| compound | space group | functional | colour CIELAB (L*) | colour CIELAB (a*) | colour CIELAB (b*) | colour CIELAB (C*) |
|---|---|---|---|---|---|---|
| Ca-Ag-In compound Ca6Ag5In | #65 | r2SCAN | 81 | 1 | 16 | 16 |